Computed values

crystal  space group  functional  result
LiBr  Pm-3m  SevenNet-0+D3(BJ) (machine-learned potential)  unit cell volume 40.41 Å³; number of formula units Z 1; volume per atom 20.21 Å³
Ga2NSb  P3m1  r²SCAN  unit cell volume 76.39 Å³; number of atoms in the cell 4
perovskite TiLaO3  Pnma  PET-OMat-S (machine-learned potential)  unit cell volume (20 atoms) 251.9 Å³
Y2ScGaN4  R-3m  GGA-PBEsol  unit cell volume (hexagonal axes) 297.4 Å³; number of formula units Z 3
WTiZrHfS8  P2/m  rev-vdW-DF2  unit cell volume 239.5 Å³; number of atoms in the cell 12
BN  P6_3/mmc  GGA-PBE  unit cell volume 21.89 Å³; number of formula units Z 2; volume per atom 5.473 Å³
AlAgY  P-62m  r²SCAN  unit cell volume 191.2 Å³; number of formula units Z 3; volume per atom 21.24 Å³
TaAu3Zn2  P4/mmm  r²SCAN  unit cell volume 97.21 Å³; number of atoms in the cell 6